Formula & Symmetry & Functional & γ$_{el}$ [mJ/(mol K²)] \\
\hline
InFe$_{2}$Zr$_{2}$ & P4/mbm & PBEsol+DMFT & 29.100 \\